Simulation summary

Calculations on Ca2ZrTiSi2O10 (P-1) with DFT-r2SCAN yield a C24 of 24.5 GPa, a C25 of 14.0 GPa, a C26 of -25.0 GPa, a C34 of -11.4 GPa, a C35 of 2.2 GPa and a C36 of -5.1 GPa.